First-principles data

Compound & Space group & Functional & Result \\
\hline
BiCdO2Br & Cmcm & r2SCANh & volume of the conventional unit cell (Z = 4) 386.4 Å³ \\
In3GaPSb2As & Pmm2 & PET-OMAD-S (machine-learned potential) & unit cell volume 232.3 Å³; number of formula units Z 1; volume per atom 29.04 Å³ \\
Y8Pd & P-62m & MACE-MPA-0 (machine-learned potential) & volume of the unit cell (9 atoms) 272.4 Å³ \\
Ti2MoN3 & Immm & DFT-LDA & volume of the unit cell 112.2 Å³; number of formula units Z 2; volume per atom 9.349 Å³ \\
LiAg2SbSeS3 & Pc & DFT (r2SCAN) & unit-cell volume (16 atoms) 387.0 Å³ \\
Ga4N3P & P3m1 & DFT (PBEsol) & cell volume 106.2 Å³; number of formula units Z 1; volume per atom 13.27 Å³ \\
CoPtSi2 & P21 & DFT (PBEsol) & unit cell volume (8 atoms) 99.47 Å³ \\
Pb2PaMoO6 & C2/m & r2SCAN+U & cell volume V 299.2 Å³; number of formula units Z 2; volume per atom 14.96 Å³ \\